First-principles data

LaMnRhSi2 in #119
functional: r2SCAN meta-GGA
largest local spin moment inside an integration sphere: 3.39 μ_B

Na3Y3NpS8 in #166
functional: r2SCAN meta-GGA
largest local spin moment inside an integration sphere: 2.93 μ_B

Mn2HfF8 in #12
functional: r2SCAN+U
largest local spin moment inside an integration sphere: 4.25 μ_B

LiLu2OsO6 in #14
functional: r2SCAN meta-GGA
largest local spin moment inside an integration sphere: 1.35 μ_B
stabilization energy of the best altermagnetic state over the best competing magnetic state: -0.8 meV per magnetic atom

Sc3Au2In2 in #65
functional: r2SCAN meta-GGA
largest local spin moment inside an integration sphere: 0.36 μ_B

BaMn2O4 in #11
functional: r2SCAN+U
largest local spin moment inside an integration sphere: 3.34 μ_B

Ti5NbBi2 in #139
functional: r2SCAN meta-GGA
largest local spin moment inside an integration sphere: 0.77 μ_B

V3(P2O7)2 in #14
functional: r2SCAN+U
largest local spin moment inside an integration sphere: 1.95 μ_B
average spin splitting within 1 eV below the valence band maximum: 0.001 eV
mean spin splitting ⟨ΔEs⟩ of the empty bands (lowest 1 eV): 0.002 eV
stabilization energy of the best altermagnetic state over the best competing magnetic state: 2.1 meV per magnetic atom

Sr2NiRhO6 in #225
functional: r2SCAN+U
largest local spin moment inside an integration sphere: 1.70 μ_B

Ti6Pd5Al in #71
functional: r2SCAN meta-GGA
largest local spin moment inside an integration sphere: 0.69 μ_B
stabilization energy of the best altermagnetic state over the best competing magnetic state: -18 meV per magnetic atom

Tl2AgCuCl5 in #36
functional: r2SCAN+U+rVV10
largest local spin moment inside an integration sphere: 0.29 μ_B
average spin splitting within 1 eV below the valence band maximum: 0.006 eV
mean spin splitting ⟨ΔEs⟩ of the empty bands (lowest 1 eV): 0.002 eV
stabilization energy of the best altermagnetic state over the best competing magnetic state: 0.3 meV per magnetic atom

NiP2O6 in #15
functional: r2SCAN+U
largest local spin moment inside an integration sphere: 1.75 μ_B
stabilization energy of the best altermagnetic state over the best competing magnetic state: -1.3 meV per magnetic atom

Ca2MnVO6 in #11
functional: r2SCAN+U
largest local spin moment inside an integration sphere: 3.23 μ_B
stabilization energy of the best altermagnetic state over the best competing magnetic state: -7.0 meV per magnetic atom

Mg2CoN2 in #12
functional: r2SCAN meta-GGA
largest local spin moment inside an integration sphere: 1.78 μ_B

CsFeP4O12 in P21
functional: r2SCAN+U
largest local spin moment inside an integration sphere: 4.08 μ_B
stabilization energy of the best altermagnetic state over the best competing magnetic state: -2.7 meV per magnetic atom

MgMn2Se3 in #71
functional: r2SCAN meta-GGA
largest local spin moment inside an integration sphere: 4.40 μ_B